NdVO4 [I41/amd]
functional: DFT (r2SCAN)
number of 5d electrons per neodymium atom in filled states: 1.1
Nd 5d-band center vs. VBM (occupied states): -2.41 eV
number of 3d electrons per vanadium atom in filled states: 2.9
V 3d-band center vs. VBM (occupied states): -2.85 eV
number of 2p electrons per oxygen atom in filled states: 4.8
O 2p-band center vs. VBM (occupied states): -1.78 eV

TiCdCu2S2Te2 [#42], under 2 GPa pressure
functional: MACE-MPA-0 (machine-learned potential)
lowest optical phonon frequency at Γ (imaginary shown as negative): 43.89 1/cm

zircon-type VLuO4, silicon atom occupying a vanadium lattice site (Si_V)
functional: r²SCAN with HSE06 band edges
remark: further charges may be stable
full width at half maximum of the emission band at 300 K for electron capture at charge 0: 0.64 eV

Pt10TaHf [#12], biaxial ε∥ = -1%, (001) plane
functional: DFT-PBEsol
remark: without LO-TO splitting
maximum zone-center phonon frequency (no LO-TO splitting): 191 1/cm

C8H16Au2N8Ni [#12]
functional: r²SCAN+rVV10
spin splitting between the valence band edges: 0.72 eV
fully spin-polarised energy range at the bottom of the conduction band: 0.02 eV

ReCs2I4Cl2 [#12]
functional: r²SCAN+rVV10
main component Vzz of the EFG tensor at Cs: -0.49 ×10²¹ V/m²
quadrupole asymmetry parameter for cesium: 0.58
Cs quadrupolar coupling magnitude: 0.041 MHz
highest zero-field quadrupole resonance frequency of the Cs nuclei: 0.008 MHz
main component Vzz of the EFG tensor at Re: -13.2 ×10²¹ V/m²
quadrupole asymmetry parameter for rhenium: 0.02

BaSrPdF6 [Aea2]
functional: DFT (r2SCAN)
clamped-ion dielectric permittivity ε(∞): 2.47
phonon contribution to the static permittivity: 4.22
refractive index: 1.57
linear birefringence: 0.034
reflectance in the transparent region below the gap: 0.049
electronic polarizability: 11.9 Å³ per formula unit

Ga2InAs3 [#9], arsenic-on-gallium antisite (As_Ga), Wyck. 4a, frac. coords. 0.0 0.42 -0.0, most defect-favoring growth limit
functional: r²SCAN+rVV10 with HSE06 band edges
defect formation energy E^f for a mid-gap Fermi level: 1.48 eV

Zn3CdBe4Te8 [#156]
functional: DFT-PBEsol
volume per atom: 25.6 Å^3/atom

Zn8PdTi2 [#12]
functional: DFT (r2SCAN)
second-order elastic constant C11: 174 GPa
second-order elastic constant C12: 96.0 GPa
second-order elastic constant C13: 58.1 GPa
second-order elastic constant C22: 159 GPa
second-order elastic constant C23: 87.7 GPa
second-order elastic constant C33: 203 GPa

RuRh4 [#166], at the lattice parameters of Rh4Ni
functional: hybrid DFT (HSE06)
average DOS within approximately ±0.2 eV of the Fermi level: 0.862 states/eV per atom

Y5CTe5 [#12]
functional: r²SCAN+rVV10
volume per atom: 28.7 Å^3/atom